Calculated properties

monoclinic ordered Sn0.75Ge0.25O2 (space group P2) by DFT (PBE) => unit cell volume (12 atoms) 142.3 Å³, volume per atom 11.86 Å³
monoclinic TaNb2N3 (space group Cm) by PET-OMAD-S (machine-learned potential) => unit cell volume (Z = 2) 127.9 Å³, volume per atom 10.66 Å³
tetragonal Si3GeSn2 (space group I-4m2) by PET-MAD-S 1.6 (machine-learned potential) => unit cell volume 303.7 Å³, number of atoms in the cell 12
monoclinic FeCoPd4Pt10 (space group C2/m) by r2SCAN meta-GGA => unit-cell volume 485.2 Å³, number of atoms in the cell 32